Calculations on Ca1 O4 Se1 (space group F-43m, no. 216) with DFT (PBEsol) yield a unit-cell volume of 402.2 Å³, a number of formula units Z of 4 and a volume per atom of 16.76 Å³.

With r²SCAN+rVV10, we obtain for C3 Si1 Sn1 (space group R-3m, no. 166) a unit-cell volume (hexagonal axes, Z = 6) of 358.7 Å³.

Calculations on B2 Ir2 Y1 (space group Fddd, no. 70) with MACE-MPA-0 (machine-learned potential) (remark: doubtful: it relaxed to a cell whose proportions differ from the given one's by over 8%) yield a unit-cell volume of 592.8 Å³ and a number of atoms in the cell of 40.

With DFT (r2SCAN), we obtain for In (space group P63/mmc, no. 194) a unit-cell volume of 105.2 Å³ and a number of atoms in the cell of 4.

Calculations on zinc-blende GaN (space group F-43m) with DFT (PBEsol) yield a unit-cell volume of 91.01 Å³ and a number of atoms in the cell of 8.

With r²SCAN+D3(BJ), we obtain for S3 Se3 Ti2 Zr1 (space group P3m1, no. 156) a unit-cell volume (Z = 1) of 195.5 Å³.

With DFT (r2SCAN), we obtain for Ag12 Au1 Sn3 (space group Fmm2, no. 42) a unit-cell volume (64 atoms) of 1179 Å³.

With HISS, we obtain for Al1 Ta5 (space group C2/m, no. 12) a unit-cell volume of 213.3 Å³ and a number of formula units Z of 2.

With DFT (PBEsol), we obtain for RbPbF3 (space group R3c) a unit-cell volume (hexagonal axes) of 618.6 Å³ and a number of formula units Z of 6.

With DFT (r2SCAN), we obtain for N15 Nb4 O4 Ti13 (space group P-3m1, no. 164) a unit-cell volume of 365.4 Å³ and a number of formula units Z of 1.

Calculations on B2 O2 S1 (space group P-1, no. 2) with DFT (r2SCAN) yield a unit-cell volume of 296.0 Å³, a number of atoms in the cell of 20 and a volume per atom of 14.80 Å³.

Calculations on In2 Mg1 S4 (space group Imma, no. 74) with r²SCAN+rVV10 yield a unit-cell volume of 616.6 Å³, a number of formula units Z of 4 and a volume per atom of 22.02 Å³.

Calculations on YPd7 (space group Fm-3m) with GFN1-xTB (tight binding) yield a unit-cell volume (Z = 4) of 533.7 Å³.

Calculations on Cr1 O5 Sr1 V1 (space group C2/c, no. 15) with r²SCAN+U yield a unit-cell volume of 411.5 Å³ and a number of atoms in the cell of 32.

With DFT (r2SCAN), we obtain for Hf1 Se6 Zr3 (space group C2/m, no. 12) a unit-cell volume (20 atoms) of 461.8 Å³.

Calculations on Co1 Hg8 Te12 Zn3 (space group P1, no. 1) with r²SCAN+rVV10 yield a unit-cell volume of 769.4 Å³ and a number of formula units Z of 1.